DFT results

The (0001) surface of Zr9Au4C6 in R-3m was studied in r²SCAN (remark: on (0001), O next to Au, H to Au and Zr), where its DFT-r2SCAN energy of side-by-side H2O dissociation products equals 0.46 eV.